First-principles data

r2SCAN+D3(BJ) gives trigonal KTlBiH in #156 a cell volume (Z = 1) of 115.5 Å³ and a volume per atom of 28.87 Å³. DFT-LDA gives hexagonal close-packed platinum a cell volume (2 atoms) of 29.65 Å³. DFT (r2SCAN) gives tetragonal TlHCl2 in #140 a cell volume of 394.7 Å³, a number of formula units Z of 4 and a volume per atom of 24.67 Å³. DFT (r2SCAN) gives orthorhombic KCuZnS2 in #67 a cell volume (20 atoms) of 441.2 Å³ and a volume per atom of 22.06 Å³. MACE-MPA-0 (machine-learned potential) predicts that argutite (germanium dioxide) has a cell volume (Z = 2) of 58.37 Å³ and a volume per atom of 9.728 Å³. DFT (PBEsol) gives hexagonal tungsten phosphide in #187 a cell volume (Z = 1) of 28.50 Å³. PET-OMAD-S (machine-learned potential) predicts that trigonal Pt4Au3Ag2Sn3 in #164 has a cell volume of 208.2 Å³, a number of atoms in the cell of 12 and a volume per atom of 17.35 Å³. PET-OMAD-S (machine-learned potential) gives cubic Nb4SnSe8 in #216 a cell volume of 1167 Å³, a number of atoms in the cell of 52 and a volume per atom of 22.45 Å³. hybrid DFT (HSE06) gives hexagonal Ti2GeN in #194 a cell volume of 100.4 Å³, a number of formula units Z of 2 and a volume per atom of 12.55 Å³. PBE+U gives tetragonal Gd2Pd2Sn in #127 a cell volume (10 atoms) of 229.4 Å³. DFT (r2SCAN) predicts that Ga5P2AsSb2 in R3m has a cell volume (hexagonal axes) of 1446 Å³ and a number of formula units Z of 6. hybrid DFT (HSE06) predicts that tetragonal LiAl2In3S4Se4 in #81 has a cell volume (14 atoms) of 353.2 Å³ and a volume per atom of 25.23 Å³. PET-OMat-S+D3(BJ) (machine-learned potential) predicts that monoclinic SbAsTe3 in #11 has a cell volume (Z = 2) of 305.4 Å³. DFT (r2SCAN) gives monoclinic HfTi3NbN5 in #8 a cell volume (20 atoms) of 204.8 Å³ and a volume per atom of 10.24 Å³. DFT (PBE) predicts that cubic Li4ICl3 in #221 has a cell volume of 160.1 Å³ and a number of formula units Z of 1. hybrid DFT (HSE06) gives V4InC2As in P-6m2 a cell volume of 97.89 Å³ and a number of formula units Z of 1.